Computed values

Pd3Al2Sn3 (R-3m) / PBEsol / lowest optical phonon frequency at Γ (imaginary shown as negative) -113.1 1/cm
platinum diselenide monolayer/rhodium(111) / r²SCAN+rVV10 with HSE06 band edges (remark: this method failed a lab check: a barrier's change between two contacts, against spectra) / n-SBH 1.15 eV / p-SBH 0.587 eV
monoclinic Cu1 O8 P2 Sr2 (C2/m, monoclinic), absolute temperature 300 K / r2SCAN / median free path ℓ of the phonons that carry heat 15 nm / v_median of heat-carrying phonons 2.8 km/s / median phonon scattering time for heat-carrying modes 4.9 ps
Ti8PdZn3 (P4/mmm) / r2SCAN / bulk modulus B0 128 GPa
SrLaRh2Al4 (Amm2) / r2SCAN / width of the energy range where the principal components of Re ε differ in sign 0.00 eV / mean imaginary part of the interband dielectric function from 800 to 2500 nm 36
trigonal Al1 B1 Ga2 Sb4 (P3m1, trigonal), (0001) plane strained biaxially by +1% / MACE-MPA-0 (machine-learned potential) / volume 27.2 Å^3/atom
cubic Cr1 Mn1 Nb1 Ta1 (F-43m, cubic) / r2SCAN / magnetic polarization J 0.14 T / Fermi-level spin polarization -57 %
orthorhombic Fe6 Si3 Sm2 (Amm2, orthorhombic) / PBE / volume 15.5 Å^3/atom
monoclinic Ga1 In2 La2 (C2/m, monoclinic) / r2SCAN / average Bader charge of La 1.37 e / average Bader charge of In -0.94 e / average Bader charge of Ga -0.86 e
monoclinic Ag3 Br2 F6 Sn1 (C2/m, monoclinic) / r2SCAN / magnetic polarization J 0.045 T / Fermi-level spin polarization -50 %
monoclinic Cl1 Cr1 Mo1 O4 (C2/m, monoclinic) / r²SCAN+U / volume 16.4 Å^3/atom
rock-salt YAs (Fm-3m), holes / r²SCAN with spin–orbit coupling (remark: The undoped crystal's own electrons and holes change the coefficient by 10 μV/K or more up to 10²⁰ per cm³ at 300 K, up to 10²⁰ at 600 K and up to 10²¹ at 900 K, and the second set's often at heavier doping and lower temperature too. Those values, of which some even have their sign reversed, hang on the overlap, and on giving electrons and holes the same relaxation time. r2SCAN can close a real gap. HSE06 gives these bands no gap) / thermopower at 900 K for a doping level of 1e+18 cm⁻³ -23 μV K⁻¹ / thermopower at 900 K for a doping level of 1e+19 cm⁻³ -22 μV K⁻¹ / thermopower at 900 K for a doping level of 1e+20 cm⁻³ -17 μV K⁻¹ / thermopower at 900 K for a doping level of 1e+21 cm⁻³ 41 μV K⁻¹